DFT results

compound & space group & method & result \\
\hline
cubic Y$_3$KF$_{10}$ & - & r2SCAN0 & cell volume 1519 Å³; number of atoms in the cell 112 \\
ZnCdTe$_2$ & I$\bar{4}$2d, No. 122 & PET-MAD-S 1.6 (machine-learned potential) & cell volume 506.8 Å³; number of formula units Z 4 \\
AgLi$_3$Ru$_2$Sc$_6$ & I4mm, No. 107 & PBEsol & cell volume 452.2 Å³; number of atoms in the cell 24 \\
GaCuBeS$_3$ & Cc, No. 9 & r2SCAN & cell volume (24 atoms) 411.0 Å³; volume per atom 17.12 Å³ \\
AuLi$_3$Te$_2$ & I4$_1$32, No. 214 & SevenNet-0 (machine-learned potential) & cell volume 1146 Å³; number of atoms in the cell 48 \\
Ag$_2$BaSiSeS$_3$ & Cm, No. 8 & HSE06 & cell volume 385.3 Å³; number of atoms in the cell 16 \\
rhombohedral elemental antimony & R$\bar{3}$m, No. 166 & PBEsol & cell volume (hexagonal axes) 177.3 Å³; number of atoms in the cell 6; volume per atom 29.56 Å³ \\
Na2BeF4 & R3 & r2SCAN+rVV10 & cell volume (hexagonal axes) 359.5 Å³; number of atoms in the cell 21 \\
MgBrCl & C2/m & r2SCAN+rVV10 & cell volume (12 atoms) 292.8 Å³ \\
alpha-manganese(II) molybdate & - & r2SCAN & cell volume (48 atoms) 679.7 Å³ \\
silicon dicarbide & P$\bar{3}$m1, No. 164 & PET-OMAD-S (machine-learned potential) & cell volume (6 atoms) 54.27 Å³ \\
Ni$_2$ScH$_6$ & P6/mmm, No. 191 & r2SCAN & cell volume 61.56 Å³; number of atoms in the cell 9; volume per atom 6.840 Å³ \\